Computed values

[r2SCAN meta-GGA] BrS2SbSn (P2_1/m, #11): r2SCAN Eg w/o SOC = 1.35 eV